Computed values

r²SCAN+rVV10 predicts that Mg$_{3}$Te$_{2}$I$_{2}$ (Pmn2$_{1}$) has a unit cell volume of 501.1 Å³, a number of atoms in the cell of 14 and a volume per atom of 35.79 Å³. r²SCAN+rVV10 gives Sr$_{2}$CuAl$_{7}$ (P4mm) a unit cell volume (10 atoms) of 209.1 Å³ and a volume per atom of 20.91 Å³.